Q: What does HSE06+D3(BJ) give for oxygen (No. 92)?
A: The volume of the conventional unit cell (8 atoms) is 154.0 Å³.

Q: What does PET-OMat-S (machine-learned potential) give for FeIr2Rh2 (Cm) (remark: not the ground state)?
A: The volume of the conventional unit cell is 135.6 Å³, the number of atoms in the cell is 10 and the volume per atom is 13.56 Å³.